Computed values

intermetallic Y<sub>2</sub>Al [Pnma, No. 62] by r2SCAN -> interband ε2 (3 eV) 12, interband ε2 (5 eV) 5.8
strontium platinum oxide SrPtO<sub>3</sub> [Pnma, No. 62] by HSE06 -> calculated least direct gap 1.73 eV, calculated band gap with spin-orbit coupling 1.58 eV, calculated least direct gap with spin-orbit coupling 1.58 eV